Simulation summary

At the r2SCAN+rVV10 level, LiZnSb (F-43m) shows a cell volume (12 atoms) of 251.8 Å³.

At the PET-OMat (a learned potential that was trained on PBE), at its own relaxed structure and not DFT's level, NaCl-type silver fluoride shows a conventional cell volume (8 atoms) of 126.4 Å³.

According to PBEsol, the hafnium tantalum carbide Hf3TaC4 (P4/mmm, tetragonal) has a volume of the unit cell of 94.87 Å³ and a number of atoms in the cell of 8.

According to r²SCAN, lomonosovite (Na5Ti2Si2O9(PO4)) has a unit cell volume (Z = 2) of 540.0 Å³ and a volume per atom of 11.74 Å³.

According to r²SCAN, the manganese iron cobalt arsenide MnFe3CoAs4 (Cm, monoclinic) has a cell volume (18 atoms) of 279.4 Å³ and a volume per atom of 15.52 Å³.

According to HSE06, Pb4ZnS3Se2 (I4mm, tetragonal) has a unit cell volume of 529.1 Å³, a number of atoms in the cell of 20 and a volume per atom of 26.45 Å³.

At the LDA level, hexagonal yttrium orthoaluminate shows a unit-cell volume (Z = 2) of 114.1 Å³ and a volume per atom of 11.41 Å³.

According to r²SCAN, the radium promethium ruthenium oxide Ra2PmRuO6 (Fm-3m, cubic) has a unit cell volume (Z = 4) of 626.8 Å³.

According to PET-OMAD-S (machine-learned potential), the calcium aluminum hafnium oxide CaAl2HfO6 (R32, rhombohedral) has a unit-cell volume (hexagonal axes) of 292.9 Å³ and a number of formula units Z of 3.

At the MACE-MPA-0 (machine-learned potential) level, Th4N2Bi2SO (C222, orthorhombic) shows a cell volume V of 462.3 Å³ and a number of atoms in the cell of 20.

At the PBE level, β-yttrium disilicate shows a unit cell volume (22 atoms) of 293.2 Å³.

At the r²SCAN level, the titanium niobium sulfide TiNb4S8 (P6_3/mmc, hexagonal) shows a conventional cell volume of 476.1 Å³ and a number of formula units Z of 2.

At the SG4 level, AuAlSSe (I2_12_12_1, orthorhombic) shows a cell volume V (Z = 4) of 349.1 Å³ and a volume per atom of 21.82 Å³.

At the r²SCAN level, In3NSb2 (I-4m2) shows a unit cell volume of 327.7 Å³ and a number of formula units Z of 2.

At the r2SCAN+rVV10 level, CdSb8As (R-3m, rhombohedral) shows a unit cell volume (hexagonal axes) of 825.9 Å³, a number of formula units Z of 3 and a volume per atom of 27.53 Å³.

At the r²SCAN level, intermetallic SrCaMg2Ag4 (Pmm2, orthorhombic) shows a cell volume of 195.6 Å³ and a number of formula units Z of 1.